{"formula": "tetragonal AGGS", "sg": "I-4, No. 82", "case": "small electron polaron", "xc": "r2SCAN", "polaron stabilization energy [eV]": 0.24, "energy level below the conduction band minimum [eV]": 1.18, "strain energy of the distorted lattice [eV]": 0.94, "hopping energy barrier E_hop [eV]": 0.24}
{"formula": "TlCd(NO2)3", "sg": "R3", "case": "self-trapped electron", "xc": "r2SCAN", "polaron stabilization energy [eV]": 1.03, "energy level below the conduction band minimum [eV]": 2.25, "strain energy of the distorted lattice [eV]": 1.22, "hopping energy barrier E_hop [eV]": 0.37}